First-principles data

Within DFT-r2SCAN, the Sr-Pd-Zn-Sn compound SrPdZnSn2 (space group P4/nmm, #129) is found to have a cell volume V of 236.6 Å³, a number of atoms in the cell of 10 and a volume per atom of 23.66 Å³.

HfTi2Al2N5 (space group R-3m) was studied in BEEF-vdW, where its conventional cell volume (hexagonal axes) equals 289.6 Å³, its number of atoms in the cell equals 30 and its volume per atom equals 9.653 Å³.

Ba2Sc2AsP (space group Imma, #74) was studied in DFT-r2SCAN, where its unit cell volume equals 794.3 Å³, its number of formula units Z equals 4 and its volume per atom equals 33.09 Å³.

Within WC, the silver silicide Ag7Si (space group Fm-3m, #225) is found to have a cell volume (Z = 4) of 527.5 Å³.

CdGe3S4 (space group R3m, #160) was studied in DFT-PBE, where its unit cell volume (hexagonal axes, Z = 3) equals 504.2 Å³.

rubidium bisulfide (RbHS) (space group P2_1/m, #11) was studied in WC, where its volume of the unit cell (Z = 2) equals 152.3 Å³.

Sr3VO4(AsO4) (space group R3, #146) was studied in DFT-r2SCAN, where its volume of the unit cell (hexagonal axes) equals 546.4 Å³ and its number of formula units Z equals 3.

diphosphorus trisulfide (P2S3) (space group P2_1/c, #14) was studied in BEEF-vdW (remark: doubtful: it relaxed to a cell whose proportions differ from the given one's by over 8%), where its unit-cell volume (20 atoms) equals 527.9 Å³.

Within BEEF-vdW, Sc2NiGe6 (space group Cmce) is found to have a cell volume V (Z = 8) of 1295 Å³ and a volume per atom of 17.99 Å³.

Within BEEF-vdW, Cu2ZnSnS4 (space group I-4) is found to have a volume of the conventional unit cell (Z = 2) of 334.1 Å³.

ZnIn2As2Te (space group P3m1, #156) was studied in r2SCAN+rVV10, where its cell volume V (Z = 2) equals 338.0 Å³.

the sodium zinc lead oxide Na2ZnPbO4 (space group C222_1, #20) was studied in DFT-PBEsol, where its unit cell volume equals 501.2 Å³ and its number of formula units Z equals 4.

Within DFT-r2SCAN, the platinum nickel sulfide PtNi3S6 (space group R3, #146) is found to have a unit cell volume (hexagonal axes) of 464.8 Å³ and a number of formula units Z of 3.

the sodium rhodium oxide Na3RhO4 (space group I4/mmm, #139) was studied in DFT-r2SCAN, where its volume of the conventional unit cell equals 208.4 Å³ and its number of atoms in the cell equals 16.

U4As3N4 (space group Amm2) was studied in DFT-r2SCAN, where its conventional cell volume equals 385.9 Å³, its number of formula units Z equals 2 and its volume per atom equals 17.54 Å³.

Within r2SCAN+SOC, the titanium gallium carbide Ti2GaC (space group R3m, #160) is found to have a volume of the conventional unit cell (hexagonal axes) of 163.6 Å³ and a number of atoms in the cell of 12.

Within SevenNet-l3i5+D3(BJ) (machine-learned potential), ZnHgPb2O6 (space group R3) is found to have a unit-cell volume (hexagonal axes, 30 atoms) of 409.4 Å³ and a volume per atom of 13.65 Å³.

the hafnium titanium phosphide HfTi3P4 (space group Pm-3m, #221) was studied in DFT-HSE06, where its unit cell volume equals 127.6 Å³ and its number of formula units Z equals 1.

Within DFT-PBE, Bi2O(SO4)2 (space group C2, #5) is found to have a unit cell volume (26 atoms) of 441.2 Å³.

Within DFT-r2SCAN, Ta6VSiC4 (space group P-6m2, #187) is found to have a unit cell volume of 157.2 Å³ and a number of atoms in the cell of 12.

LuPbAsI2 (space group P-6m2) was studied in rVV10, where its conventional cell volume (5 atoms) equals 218.2 Å³.

Ge3WN4 (space group P1, #1) was studied in DFT-r2SCAN, where its volume of the conventional unit cell (Z = 9) equals 962.6 Å³.

the Hf-Fe-Cu compound Hf2FeCu (space group Fm-3m, #225) was studied in DFT-PBEsol, where its unit cell volume (Z = 4) equals 250.0 Å³ and its volume per atom equals 15.63 Å³.

Within vdW-DF-cx, CsCaNdTe3 (space group Pmmn) is found to have a unit cell volume (Z = 4) of 896.9 Å³.